Computed values

DFT (r2SCAN) run on Gd2Co7-type Fe₇Th₂ finished: volume of the unit cell (hexagonal axes, 54 atoms) = 863.5 Å³
hybrid DFT (HSE06) run on SnZrAg₂Y₂S₈ (space group C2/m) finished: volume of the unit cell (Z = 2) = 667.8 Å³
hybrid DFT (HSE06) run on Na3Ag2AuC6 (space group C2/m) finished: cell volume = 454.2 Å³, number of formula units Z = 2, volume per atom = 18.92 Å³
DFT (r2SCAN) run on Zn₄CoTh (space group Cmcm) finished: unit cell volume (24 atoms) = 412.4 Å³